- HfTi$_{3}$Ru$_{4}$ [Im-3m]: r2SCAN unit-cell volume (16 atoms) 241.1 Å³
- VRuAuZn [F-43m]: HSE06 volume of the unit cell (16 atoms) 234.9 Å³, volume per atom 14.68 Å³
- Y$_{2}$Al [Pnma]: PET-OMat-S (machine-learned potential) unit-cell volume (12 atoms) 319.1 Å³
- Li$_{3}$Ir$_{3}$In$_{2}$ [P-4m2]: r²SCAN+rVV10 volume of the conventional unit cell (Z = 1) 118.5 Å³